First-principles data

[DFT (r2SCAN)] AmNaO2 (I4_1/amd): Fermi-level DOS projected onto Am 6d orbitals (per eV per Am atom) = 0.036, Fermi-level DOS projected onto Am 5f orbitals (per eV per Am atom) = 1.26, Fermi-level DOS projected onto O 2p orbitals (per eV per O atom) = 0.10
[DFT (r2SCAN)] Ga6RuY2 (P-3m1): Fermi-level DOS projected onto Y 4d orbitals (per eV per Y atom) = 0.75, Fermi-level DOS projected onto Ru 4d orbitals (per eV per Ru atom) = 1.61, Fermi-level DOS projected onto Ga 4s orbitals (per eV per Ga atom) = 0.064, Fermi-level DOS projected onto Ga 4p orbitals (per eV per Ga atom) = 0.35
[DFT (r2SCAN)] InRhEr4 (F-43m): Fermi-level DOS projected onto Er 5d orbitals (per eV per Er atom) = 0.46, Fermi-level DOS projected onto Rh 4d orbitals (per eV per Rh atom) = 0.12, Fermi-level DOS projected onto In 5s orbitals (per eV per In atom) = 0.007, Fermi-level DOS projected onto In 5p orbitals (per eV per In atom) = 0.20
[DFT (r2SCAN)] Zn2Au8Hf (C2/m): Fermi-level DOS projected onto Hf 5d orbitals (per eV per Hf atom) = 0.73, Fermi-level DOS projected onto Au 5d orbitals (per eV per Au atom) = 0.068, Fermi-level DOS projected onto Zn 3d orbitals (per eV per Zn atom) = 0.005
[DFT (r2SCAN)] CrNbSi4 (C2/m): Fermi-level DOS projected onto Nb 4d orbitals (per eV per Nb atom) = 0.74, Fermi-level DOS projected onto Cr 3d orbitals (per eV per Cr atom) = 0.81, Fermi-level DOS projected onto Si 3p orbitals (per eV per Si atom) = 0.081
[DFT (r2SCAN)] Be5Co (F-43m): Fermi-level DOS projected onto Co 3d orbitals (per eV per Co atom) = 1.39
[DFT (r2SCAN)] Al2InSc5 (I4/mcm): Fermi-level DOS projected onto Sc 3d orbitals (per eV per Sc atom) = 0.87, Fermi-level DOS projected onto In 5s orbitals (per eV per In atom) = 0.008, Fermi-level DOS projected onto In 5p orbitals (per eV per In atom) = 0.21, Fermi-level DOS projected onto Al 3p orbitals (per eV per Al atom) = 0.33
[DFT (r2SCAN)] CuPt2Mg (Cmmm): Fermi-level DOS projected onto Pt 5d orbitals (per eV per Pt atom) = 0.30, Fermi-level DOS projected onto Cu 3d orbitals (per eV per Cu atom) = 0.25
[DFT (r2SCAN)] Os2Na2O7 (Imma): Fermi-level DOS projected onto Os 5d orbitals (per eV per Os atom) = 0.59, Fermi-level DOS projected onto O 2p orbitals (per eV per O atom) = 0.16
[DFT (r2SCAN)] AgPd3Y4 (Pmm2): Fermi-level DOS projected onto Y 4d orbitals (per eV per Y atom) = 0.86, Fermi-level DOS projected onto Pd 4d orbitals (per eV per Pd atom) = 0.10, Fermi-level DOS projected onto Ag 4d orbitals (per eV per Ag atom) = 0.039
[r²SCAN+rVV10] Au2Ba6NS (P2_1/c): Fermi-level DOS projected onto Ba 5d orbitals (per eV per Ba atom) = 0.80, Fermi-level DOS projected onto Au 5d orbitals (per eV per Au atom) = 0.036, Fermi-level DOS projected onto N 2p orbitals (per eV per N atom) = 0.18, Fermi-level DOS projected onto S 3p orbitals (per eV per S atom) = 0.086
[DFT (r2SCAN)] Y3GeOS (P2_1/m): Fermi-level DOS projected onto Y 4d orbitals (per eV per Y atom) = 0.41, Fermi-level DOS projected onto Ge 4s orbitals (per eV per Ge atom) = 0.003, Fermi-level DOS projected onto Ge 4p orbitals (per eV per Ge atom) = 0.16, Fermi-level DOS projected onto O 2p orbitals (per eV per O atom) = 0.041, Fermi-level DOS projected onto S 3p orbitals (per eV per S atom) = 0.046
[DFT (r2SCAN)] AuNiAs4 (P2_1/c): Fermi-level DOS projected onto Ni 3d orbitals (per eV per Ni atom) = 0.63, Fermi-level DOS projected onto Au 5d orbitals (per eV per Au atom) = 0.21, Fermi-level DOS projected onto As 4s orbitals (per eV per As atom) = 0.075, Fermi-level DOS projected onto As 4p orbitals (per eV per As atom) = 0.35
[r²SCAN+rVV10] Hg3Bi4Sb2 (P-1): Fermi-level DOS projected onto Hg 5d orbitals (per eV per Hg atom) = 0.009, Fermi-level DOS projected onto Bi 6s orbitals (per eV per Bi atom) = 0.021, Fermi-level DOS projected onto Bi 6p orbitals (per eV per Bi atom) = 0.31, Fermi-level DOS projected onto Sb 5s orbitals (per eV per Sb atom) = 0.032, Fermi-level DOS projected onto Sb 5p orbitals (per eV per Sb atom) = 0.28
[DFT (r2SCAN)] La2Mg16Ag (R3m): Fermi-level DOS projected onto La 5d orbitals (per eV per La atom) = 1.46, Fermi-level DOS projected onto La 4f orbitals (per eV per La atom) = 0.11, Fermi-level DOS projected onto Ag 4d orbitals (per eV per Ag atom) = 0.027
[DFT (r2SCAN)] GaCuLa (P6_3/mmc): Fermi-level DOS projected onto La 5d orbitals (per eV per La atom) = 0.88, Fermi-level DOS projected onto La 4f orbitals (per eV per La atom) = 0.11, Fermi-level DOS projected onto Cu 3d orbitals (per eV per Cu atom) = 0.14, Fermi-level DOS projected onto Ga 4s orbitals (per eV per Ga atom) = 0.015, Fermi-level DOS projected onto Ga 4p orbitals (per eV per Ga atom) = 0.96
[DFT (r2SCAN)] YPd7Te2 (I4/mmm): Fermi-level DOS projected onto Y 4d orbitals (per eV per Y atom) = 0.24, Fermi-level DOS projected onto Pd 4d orbitals (per eV per Pd atom) = 0.33, Fermi-level DOS projected onto Te 5s orbitals (per eV per Te atom) = 0.042, Fermi-level DOS projected onto Te 5p orbitals (per eV per Te atom) = 0.67
[DFT (r2SCAN)] VFe3Co2 (C2/m): Fermi-level DOS projected onto V 3d orbitals (per eV per V atom) = 1.15, Fermi-level DOS projected onto Fe 3d orbitals (per eV per Fe atom) = 0.34, Fermi-level DOS projected onto Co 3d orbitals (per eV per Co atom) = 0.41
[DFT (r2SCAN)] Co4CaB4 (P4_2/n): Fermi-level DOS projected onto Ca 3d orbitals (per eV per Ca atom) = 0.11, Fermi-level DOS projected onto Co 3d orbitals (per eV per Co atom) = 0.54, Fermi-level DOS projected onto B 2p orbitals (per eV per B atom) = 0.087
[DFT (r2SCAN)] Sn2GaZn (R3m): Fermi-level DOS projected onto Zn 3d orbitals (per eV per Zn atom) = 0.009, Fermi-level DOS projected onto Ga 4s orbitals (per eV per Ga atom) = 0.081, Fermi-level DOS projected onto Ga 4p orbitals (per eV per Ga atom) = 0.20, Fermi-level DOS projected onto Sn 5s orbitals (per eV per Sn atom) = 0.047, Fermi-level DOS projected onto Sn 5p orbitals (per eV per Sn atom) = 0.32
[r²SCAN+rVV10] SnPdBaSb (Cmcm): Fermi-level DOS projected onto Ba 5d orbitals (per eV per Ba atom) = 0.35, Fermi-level DOS projected onto Pd 4d orbitals (per eV per Pd atom) = 0.24, Fermi-level DOS projected onto Sn 5s orbitals (per eV per Sn atom) = 0.094, Fermi-level DOS projected onto Sn 5p orbitals (per eV per Sn atom) = 0.46, Fermi-level DOS projected onto Sb 5s orbitals (per eV per Sb atom) = 0.022, Fermi-level DOS projected onto Sb 5p orbitals (per eV per Sb atom) = 0.38
[DFT (r2SCAN)] AgHfY2 (P4/mmm): Fermi-level DOS projected onto Y 4d orbitals (per eV per Y atom) = 0.89, Fermi-level DOS projected onto Hf 5d orbitals (per eV per Hf atom) = 1.20, Fermi-level DOS projected onto Ag 4d orbitals (per eV per Ag atom) = 0.035
[DFT (r2SCAN)] CaBiAs2O8 (I-4): Fermi-level DOS projected onto Ca 3d orbitals (per eV per Ca atom) = 0.023, Fermi-level DOS projected onto Bi 6s orbitals (per eV per Bi atom) = 0.93, Fermi-level DOS projected onto Bi 6p orbitals (per eV per Bi atom) = 0.012, Fermi-level DOS projected onto As 4s orbitals (per eV per As atom) = 0.008, Fermi-level DOS projected onto As 4p orbitals (per eV per As atom) = 0.035, Fermi-level DOS projected onto O 2p orbitals (per eV per O atom) = 0.52
[DFT (r2SCAN)] In20Ni11Y4 (C2/m): Fermi-level DOS projected onto Y 4d orbitals (per eV per Y atom) = 0.51, Fermi-level DOS projected onto Ni 3d orbitals (per eV per Ni atom) = 0.49, Fermi-level DOS projected onto In 5s orbitals (per eV per In atom) = 0.037, Fermi-level DOS projected onto In 5p orbitals (per eV per In atom) = 0.22
[DFT (r2SCAN)] SnGa6In2 (P-3m1): Fermi-level DOS projected onto In 5s orbitals (per eV per In atom) = 0.12, Fermi-level DOS projected onto In 5p orbitals (per eV per In atom) = 0.19, Fermi-level DOS projected onto Ga 4s orbitals (per eV per Ga atom) = 0.080, Fermi-level DOS projected onto Ga 4p orbitals (per eV per Ga atom) = 0.27, Fermi-level DOS projected onto Sn 5s orbitals (per eV per Sn atom) = 0.050, Fermi-level DOS projected onto Sn 5p orbitals (per eV per Sn atom) = 0.28
[DFT (r2SCAN)] In4Au3Ba (P4/mmm): Fermi-level DOS projected onto Ba 5d orbitals (per eV per Ba atom) = 0.43, Fermi-level DOS projected onto Au 5d orbitals (per eV per Au atom) = 0.074, Fermi-level DOS projected onto In 5s orbitals (per eV per In atom) = 0.067, Fermi-level DOS projected onto In 5p orbitals (per eV per In atom) = 0.42
[DFT (r2SCAN)] SrLa3Al8 (P3m1): Fermi-level DOS projected onto Sr 4d orbitals (per eV per Sr atom) = 0.57, Fermi-level DOS projected onto La 5d orbitals (per eV per La atom) = 0.80, Fermi-level DOS projected onto La 4f orbitals (per eV per La atom) = 0.11, Fermi-level DOS projected onto Al 3p orbitals (per eV per Al atom) = 0.34
[DFT (r2SCAN)] Sn2Ti8C3N3 (P-3m1): Fermi-level DOS projected onto Ti 3d orbitals (per eV per Ti atom) = 0.58, Fermi-level DOS projected onto Sn 5s orbitals (per eV per Sn atom) = 0.026, Fermi-level DOS projected onto Sn 5p orbitals (per eV per Sn atom) = 0.14, Fermi-level DOS projected onto C 2p orbitals (per eV per C atom) = 0.048, Fermi-level DOS projected onto N 2p orbitals (per eV per N atom) = 0.085
[DFT (r2SCAN)] SnZr2P (R3m): Fermi-level DOS projected onto Zr 4d orbitals (per eV per Zr atom) = 0.70, Fermi-level DOS projected onto Sn 5s orbitals (per eV per Sn atom) = 0.009, Fermi-level DOS projected onto Sn 5p orbitals (per eV per Sn atom) = 0.31, Fermi-level DOS projected onto P 3p orbitals (per eV per P atom) = 0.041
[DFT (r2SCAN)] Sr5Ir3O12 (P-62m): Fermi-level DOS projected onto Sr 4d orbitals (per eV per Sr atom) = 0.025, Fermi-level DOS projected onto Ir 5d orbitals (per eV per Ir atom) = 0.72, Fermi-level DOS projected onto O 2p orbitals (per eV per O atom) = 0.12
[DFT (r2SCAN)] Mo2FeNi3 (P63/mmc): Fermi-level DOS projected onto Mo 4d orbitals (per eV per Mo atom) = 0.88, Fermi-level DOS projected onto Fe 3d orbitals (per eV per Fe atom) = 0.23, Fermi-level DOS projected onto Ni 3d orbitals (per eV per Ni atom) = 0.42
[DFT (r2SCAN)] Sn2AsP (R-3m): Fermi-level DOS projected onto Sn 5s orbitals (per eV per Sn atom) = 0.14, Fermi-level DOS projected onto Sn 5p orbitals (per eV per Sn atom) = 0.19, Fermi-level DOS projected onto As 4s orbitals (per eV per As atom) = 0.023, Fermi-level DOS projected onto As 4p orbitals (per eV per As atom) = 0.26, Fermi-level DOS projected onto P 3p orbitals (per eV per P atom) = 0.24